Compound  Space group  expt.  Method  Result
B4 MgSe  -  MgSe (phase not stated): standard entropy 62.8 J/(mol K) (298 K); MgSe (rock salt, Fm-3m): heat capacity 47.98 J/(mol K) (298 K)  DFT-PBEsol  lowest ω_opt(Γ) (< 0 if imaginary) 53.69 cm-1; average linear thermal expansion coefficient at 300 K 4.050 ×10⁻⁶ K⁻¹; Grüneisen parameter at 300 K 0.399; molar heat capacity at constant pressure and 300 K 46.08 J/(mol K); entropy at 298.15 K 66.84 J/(mol K)
hexagonal Pd1 Sc1 Sn1  P6̄2c, #190  -  PBEsol, quasi-harmonic to first order, at constant pressure, with the electrons' part, if any  isobaric heat capacity C_p at 300 K (PBEsol) 73.8 J/(mol K)